DFT results

L-SbOF [Pnma] by r2SCAN+rVV10 => volume of the conventional unit cell (Z = 4) 189.2 Å³